formula & symmetry & case & theory & remark & result \\
\hline
HfO2 & Pca21 & Si on Hf's site next to Si on Hf's site & hybrid DFT (HSE06) & - & E_bind (Si_Hf[0] + Si_Hf[1+] → (Si_Hf-Si_Hf)[1+], energy cost of separating the pair) 1.07 eV; E_bind (Si_Hf[0] + Si_Hf[0] → (Si_Hf-Si_Hf)[0], energy cost of separating the pair) 0.94 eV; E_bind (Si_Hf[1-] + Si_Hf[1-] → (Si_Hf-Si_Hf)[2-], energy cost of separating the pair) 1.81 eV \\
α-Al2O3 & R-3c & C on Al's site next to Si on Al's site & PBE0 & C_Al–Si_Al(-2) has rearranged away from the named sites; the host may rearrange around C_Al–Si_Al(-2); the host may rearrange around C_Al(-3) & E_bind (C_Al[3-] + Si_Al[1+] → (C_Al-Si_Al)[2-], energy cost of separating the pair) 1.91 eV \\
4H-SiC & P63mc & Cl on C's site next to a vacancy of Si & DFT (r2SCAN) & v_Si can rearrange into a lower defect & E_bind (Cl_C[3+] + v_Si[1-] → (Cl_C-v_Si)[2+], energy cost of separating the pair) 4.54 eV; E_bind (Cl_C[2+] + v_Si[1-] → (Cl_C-v_Si)[1+], energy cost of separating the pair) 5.44 eV; E_bind (Cl_C[1+] + v_Si[1-] → (Cl_C-v_Si)[0], energy cost of separating the pair) 6.06 eV; E_bind (Cl_C[1+] + v_Si[2-] → (Cl_C-v_Si)[1-], energy cost of separating the pair) 6.52 eV \\
alpha-quartz SiO2 & - & Al_Si–Hf_Si complex & hybrid DFT (HSE06) & - & E_bind (EF = Ev + Eg/2, energy cost of separating the pair) -0.17 eV; E_bind (n-type limit, EF = Ec, energy cost of separating the pair) -0.17 eV; E_bind (neutral pair from neutral constituents, energy cost of separating the pair) 0.13 eV \\
monoclinic ZrO2 & P21/c & Al on Zr's site next to interstitial F & DFT (r2SCAN) & Al_Zr–F_i can rearrange into a lower defect; F_i can rearrange into a lower defect & E_bind (Al_Zr[1-] + F_i[1-] → (Al_Zr-F_i)[2-], energy cost of separating the pair) 0.17 eV \\
beta-Ga2O3 & C2/m & In_Ga–Zr_Ga complex & hybrid DFT (HSE06) & - & E_bind (In_Ga[0] + Zr_Ga[1+] → (In_Ga-Zr_Ga)[1+], energy cost of separating the pair) 0.00 eV \\